First-principles data

* zircon-type ZrSiO₄: G0W0 with the Bethe-Salpeter equation (from r2SCAN) (remark: estimated for the indirect exciton, with the direct one at 6.56 eV) theoretical optical energy gap from BSE on top of G0W0 6.28 eV; vs measured: band gap = 6.5 eV (body-centred tetragonal, approximate experimental value)
* Cs₅GeO₃(NH)(NH₂) (space group P1): G0W0 with the Bethe-Salpeter equation (from r2SCAN) (remark: estimated for the indirect exciton, with the direct one at 3.69 eV) theoretical optical energy gap from BSE on top of G0W0 3.55 eV